Computed values

Within PBEsol+DMFT at 600 K with a fixed double counting, Ni2Pd5Zn (I4/mmm) (double counting: fixed, kelvin: 600) is found to have a minimum of the magnetic-ion character at the VBM and at the CBM (DMFT, 0 if gapless or if the gap is set by a wide band) of 0.00 %.
Within r2SCAN+DMFT at 600 K with a fixed double counting, CuAl2-type FeSn₂ is found to have a minimum of the magnetic-ion character at the VBM and at the CBM (DMFT, 0 if gapless or if the gap is set by a wide band) of 0.00 %.
Mn₈SiV₇ (Pm3̄m) (double counting: fixed, bands: pbesol, kelvin: 600) was studied in PBEsol+DMFT at 600 K with a fixed double counting, where its minimum of the magnetic-ion character at the VBM and at the CBM (DMFT, 0 if gapless or if the gap is set by a wide band) equals 0.00 % and its DMFT lasting moment m averaged over the Mn sites equals 0.30 μB.
Within r2SCAN+DMFT at 600 K with a fixed double counting, TiW3 (Fm-3m) is found to have a minimum of the magnetic-ion character at the VBM and at the CBM (DMFT, 0 if gapless or if the gap is set by a wide band) of 0.00 %.
Within PBEsol+DMFT at 600 K with a fixed double counting, LiVTe2 (C2/m) (double counting: fixed, bands: pbesol, kelvin: 600) is found to have a minimum of the magnetic-ion character at the VBM and at the CBM (DMFT, 0 if gapless or if the gap is set by a wide band) of 0.00 %.
Within PBEsol+DMFT at 600 K with a fixed double counting, Cr3GeN (P-421m) is found to have a minimum of the magnetic-ion character at the VBM and at the CBM (DMFT, 0 if gapless or if the gap is set by a wide band) of 0.00 %.
Within PBEsol+DMFT at 600 K with U = 4 eV and a fixed double counting, CoNi (P6̄m2) (u: 4.0, double counting: fixed, bands: pbesol, kelvin: 600) is found to have a minimum of the magnetic-ion character at the VBM and at the CBM (DMFT, 0 if gapless or if the gap is set by a wide band) of 0.00 %.
Within PBEsol+DMFT at 600 K with a fixed double counting, Ga₂Mn₃Si₄ (Cmcm) (double counting: fixed, bands: pbesol, kelvin: 600) is found to have a minimum of the magnetic-ion character at the VBM and at the CBM (DMFT, 0 if gapless or if the gap is set by a wide band) of 0.00 %.